DFT results

DFT (r2SCAN) run on Th3RhIr2P3 (P-3m1, #164) finished: density = 11.85 g/cm³, energy above competing phases = 7 meV/atom, cohesive energy = 6.71 eV/atom, states at Fermi level = 0.41 per eV per atom
DFT (PBE) run on Fe6GaSn (Fm-3m, #225) finished: density = 8.36 g/cm³, energy above competing phases = 65 meV/atom, cohesive energy = 4.41 eV/atom, states at Fermi level = 0.48 per eV per atom
HSE06@PBE run on SrGaSiH (P3m1, #156), (11-20) facet, 8.4 Å thin film finished: surface electron affinity = 3.14 eV
DFT (r2SCAN) run on Ca3Ag (Pm-3m, #221) (remark: doubtful) finished: density of states within about 0.4 eV of the Fermi level = 0.877 states/eV per atom